Simulation summary

| formula | symmetry | method | remark | result |
|---|---|---|---|---|
| monoclinic Hf3O3N2 | Cm, monoclinic | r2SCAN | signs depend on the cell's orientation | Pockels coefficient (r23) 1.88 pm/V; Pockels coefficient (r53) -1.64 pm/V; Pockels coefficient (r11) 1.24 pm/V; Pockels coefficient (r31) -1.05 pm/V; Pockels coefficient (r42) 1.01 pm/V; Pockels coefficient (r62) 1.00 pm/V |
| triclinic C10H14N2O4S | P-1, triclinic | r2SCAN+rVV10 | - | bulk over shear modulus 2.41; longitudinal sound speed 3.31 km/s; transverse sound speed 1.71 km/s; mean sound speed 1.92 km/s; Debye temperature 269 K; minimum lattice thermal conductivity 0.83 W/(m K) |